compound, symmetry, case, method, remark, result
La₅Mg₄Zn₄, I4/m, -, r²SCAN, -, formation energy -0.23 eV/atom
Nb₃Au₂, I4/mmm, -, r²SCAN, without LO-TO splitting, highest-frequency Γ mode without LO–TO splitting 248 cm⁻¹
IrPTe, Pbca, 193Ir Mössbauer spectrum, r²SCAN, -, iridium isomer shift referenced to metallic iridium -0.11 mm/s
K₂OsBr₆, C2/m, "(110) slab, 17.6 Å thick film", HSE06, -, theoretical bandgap energy 1.36 eV